Computed values

We ran r2SCAN shifted to the HSE06 gap+SOC on PbHClF2 in P21/m and found that its onset of direct absorption at 1 per μm is 4.79 eV, its calculated onset above band gap is 0.13 eV, its onset of direct absorption at 10 per μm is 4.97 eV, its direct absorption at 589 nm is 0.00 per μm and its efficiency of an ideal solar cell 0.5 μm thick by direct absorption is 0.0 %.

When Ba2HoO3Cl in P4/nmm is calculated with r2SCAN shifted to the HSE06 gap (remark: 4f levels left out), the onset of direct absorption at 1 per μm is 5.59 eV, the calculated onset above band gap is 0.71 eV, the onset of direct absorption at 10 per μm is 6.21 eV, the direct absorption at 589 nm is 0.00 per μm and the efficiency of an ideal solar cell 0.5 μm thick by direct absorption is 0.0 %.

When Cs3Co2F9 in C2/c is calculated with r2SCAN+U shifted to the HSE06 gap, the onset of direct absorption at 1 per μm is 4.18 eV, the calculated onset above band gap is 0.22 eV, the onset of direct absorption at 10 per μm is 5.03 eV, the direct absorption at 589 nm is 0.00 per μm and the efficiency of an ideal solar cell 0.5 μm thick by direct absorption is 0.0 %.

When FrBaNbS4 in P21/m is calculated with r2SCAN+rVV10 shifted to the HSE06 gap, the onset of direct absorption at 1 per μm is 3.31 eV, the calculated onset above band gap is 0.13 eV, the onset of direct absorption at 10 per μm is 3.66 eV, the direct absorption at 589 nm is 0.00 per μm and the efficiency of an ideal solar cell 0.5 μm thick by direct absorption is 2.0 %.